Computed values

Formula	Symmetry	Theory	Result
Ag2GeHgS2Te2	No. 5	PET-OMat-S (machine-learned potential)	volume of the conventional unit cell 453.3 Å³; number of formula units Z 2
Br6Cs2Pa	No. 225	r2SCAN+rVV10	volume of the conventional unit cell 1346 Å³; number of formula units Z 4; volume per atom 37.39 Å³
GePtSr	No. 62	DFT-r2SCAN	volume of the conventional unit cell (Z = 4) 258.8 Å³
Ti2Ga	Cmcm	DFT-r2SCAN	volume of the conventional unit cell (Z = 4) 195.7 Å³
Au2RhSc3	No. 123	DFT-r2SCAN	volume of the conventional unit cell 110.6 Å³; number of atoms in the cell 6
wurtzite zinc(II) selenide	No. 186	Stillinger-Weber (force field)	volume of the conventional unit cell 91.09 Å³; number of atoms in the cell 4
ZrNbN2	Fd-3m	DFT-PBEsol	volume of the conventional unit cell 711.3 Å³; number of atoms in the cell 64
lanthanum aluminum oxide	No. 74	HSE12	volume of the conventional unit cell (20 atoms) 215.4 Å³
indium monobromide	No. 221	PET-MAD-S 1.6 (machine-learned potential)	volume of the conventional unit cell (2 atoms) 62.93 Å³; volume per atom 31.46 Å³
MoReS4	No. 164	PBE+D3(BJ)	volume of the conventional unit cell (12 atoms) 203.6 Å³; volume per atom 16.97 Å³
Pd4S3Se	No. 2	DFT-PBEsol	volume of the conventional unit cell 279.6 Å³; number of atoms in the cell 16
AgNaS	No. 129	DFT-PBEsol	volume of the conventional unit cell 115.1 Å³; number of atoms in the cell 6
calcium nitride chloride	No. 194	PET-OMat-S (machine-learned potential)	volume of the conventional unit cell 155.3 Å³; number of formula units Z 2
C2Ge2PbSi3	No. 35	GFN1-xTB (tight binding)	volume of the conventional unit cell (16 atoms) 276.5 Å³
Hf3C2	P-3m1	DFT-HSE06	volume of the conventional unit cell (5 atoms) 74.60 Å³; volume per atom 14.92 Å³
GeMnNa	No. 129	DFT-r2SCAN	volume of the conventional unit cell 130.8 Å³; number of atoms in the cell 6